Simulation summary

Compound  Space group  Functional  Result
B1 Re1 W1  Fddd  r2SCAN meta-GGA  cell volume (Z = 16) 568.8 Å³; volume per atom 11.85 Å³
C32H30N4O4  P-1  r2SCAN+rVV10  unit cell volume 660.8 Å³; number of formula units Z 1
In4 La1 Rh1  Pmma  r2SCAN meta-GGA  cell volume (12 atoms) 281.9 Å³
Sr3Mg2Ga9  Immm  r2SCAN meta-GGA  cell volume (28 atoms) 604.2 Å³
Au2 P1 Sb1 Sr2  Amm2  DFT (PBEsol)  conventional cell volume 300.3 Å³; number of formula units Z 2; volume per atom 25.02 Å³
Ge1 Ti1  F-43m  revTPSS  unit cell volume 194.0 Å³; number of atoms in the cell 8
Li5AlO4 (pentalithium aluminate)  Pmmn  PET-MAD-S 1.6+D3(BJ) (machine-learned potential)  cell volume (20 atoms) 179.9 Å³
Ba1 Bi1 Cl8 La1  C2  DFT (PBEsol)  unit-cell volume 565.3 Å³; number of atoms in the cell 22